First-principles data

1. gallium arsenide, gallium vacancy paired with indium on the gallium site: HSE06 (remark: In_Ga–v_Ga can rearrange into a lower defect) defect magnetic moment μ in the q = -2 state 1 μ_B, defect magnetic moment μ in the q = -3 state 0 μ_B
2. MgO (Fm-3m), B on Mg's site next to Sc on Mg's site: HSE06 (remark: B_Mg–Sc_Mg(-2) has rearranged away from the named sites) defect magnetic moment μ in the q = -2 state 0 μ_B
3. hafnium silicate (I4_1/amd), titanium on the hafnium site paired with boron on the silicon site: HSE06 defect magnetic moment μ in the q = 0 state 1 μ_B, defect magnetic moment μ in the q = -1 state 0 μ_B, defect magnetic moment μ in the q = -2 state 1 μ_B, defect magnetic moment μ in the q = -3 state 2 μ_B
4. zinc oxide, silicon on the zinc site: HSE06 defect magnetic moment μ in the q = +2 state 0 μ_B
5. rutile tin dioxide, zinc on the tin site paired with zinc on the tin site: HSE06 (remark: the host may rearrange around Zn_Sn–Zn_Sn(+2)) defect magnetic moment μ in the q = +2 state 2 μ_B
6. silicon, selenium at a substitutional site: HSE06 defect magnetic moment μ in the q = +2 state 0 μ_B, defect magnetic moment μ in the q = +1 state 1 μ_B, defect magnetic moment μ in the q = 0 state 0 μ_B
7. hexagonal La2O3 (P-3m1), Ge on La's site next to N on O's site: HSE06 (remark: Ge_La–N_O(+5) may not be converged) defect magnetic moment μ in the q = +5 state 1 μ_B